Calculated properties

Q: What does r2SCAN give for K7LaIrTa7O24 in F222?
A: The unit cell volume is 2035 Å³, the number of atoms in the cell is 160 and the volume per atom is 12.72 Å³.

Task: estimate the PET-MAD-S 1.6 (machine-learned potential) result for AgIn5S8 in F-43m.
Answer: unit cell volume 1286 Å³ and number of formula units Z 4

Q: What does r2SCAN give for Li4ScHf2N5 in P2_1/m?
A: The unit cell volume (Z = 4) is 486.2 Å³.

Task: estimate the SevenNet-l3i5 (machine-learned potential) result for zinc-blende SiGe.
Answer: unit cell volume 174.9 Å³, number of formula units Z 4 and volume per atom 21.87 Å³

Task: estimate the r2SCAN result for SrCoIrGe2 in I-4m2.
Answer: unit cell volume 183.8 Å³ and number of atoms in the cell 10

Q: What does PBE give for BaSrHfTiO6 in F-43m?
A: The unit cell volume is 545.4 Å³ and the number of formula units Z is 4.

Task: estimate the r²SCAN+rVV10 result for Fr4KBr5 in I4/m.
Answer: unit cell volume (Z = 2) 937.0 Å³ and volume per atom 46.85 Å³

Q: What does PET-OMat-S (machine-learned potential) give for Zn2Cd3S4Te in I-4m2?
A: The unit cell volume is 507.3 Å³ and the number of atoms in the cell is 20.

Task: estimate the PBE result for BeBO2F in Cc.
Answer: unit cell volume (Z = 4) 178.0 Å³

Task: estimate the r²SCAN+rVV10 result for monoclinic Y2O3 in C2/m.
Answer: unit cell volume (30 atoms) 408.9 Å³ and volume per atom 13.63 Å³

Task: estimate the PET-MAD-S 1.6 (machine-learned potential) result for GeSc2Se2Te2 in Imm2.
Answer: unit cell volume 375.8 Å³ and number of atoms in the cell 14

Q: What does PET-OMAD-S (machine-learned potential) give for InGaAsBi in Pmm2?
A: The unit cell volume (4 atoms) is 119.2 Å³ and the volume per atom is 29.80 Å³.

Task: estimate the PBE result for Cd3Sb2P4 in P-43m.
Answer: unit cell volume 243.7 Å³ and number of formula units Z 1

Task: estimate the r2SCAN result for Ag2Mg2AsO6 in C2/m.
Answer: unit cell volume (22 atoms) 267.1 Å³ and volume per atom 12.14 Å³

Task: estimate the rVV10 result for TiAsPS6 in R3.
Answer: unit cell volume (hexagonal axes) 630.4 Å³, number of formula units Z 3 and volume per atom 23.35 Å³

Q: What does r2SCAN give for HfScAs in Pmm2?
A: The unit cell volume (6 atoms) is 115.9 Å³.

Q: What does vdW-DF give for Ba3Sr2CaPd3Ag3 in C2?
A: The unit cell volume (24 atoms) is 765.9 Å³.

Q: What does r2SCAN give for SrAg2 in Fd-3m?
A: The unit cell volume is 583.7 Å³ and the number of formula units Z is 8.

Task: estimate the r²SCAN+SOC result for TiTaInC in P-6m2.
Answer: unit cell volume 121.1 Å³ and number of formula units Z 2

Task: estimate the r²SCAN+U result for CaAgCrCl6 in P-31c.
Answer: unit cell volume 433.6 Å³, number of formula units Z 2 and volume per atom 24.09 Å³

Task: estimate the rev-vdW-DF2 result for Bi3GaS3Te2Se in Pm.
Answer: unit cell volume 286.3 Å³, number of atoms in the cell 10 and volume per atom 28.63 Å³

Task: estimate the PBEsol result for polar orthorhombic HfO2 in Pca2_1.
Answer: unit cell volume 132.1 Å³, number of formula units Z 4 and volume per atom 11.01 Å³

Task: estimate the HSE06 result for Mg6SSeTe4 in P3m1.
Answer: unit cell volume (12 atoms) 364.6 Å³

Q: What does r²SCAN+U give for Fr3CeF7 in Cm?
A: The unit cell volume (22 atoms) is 563.4 Å³.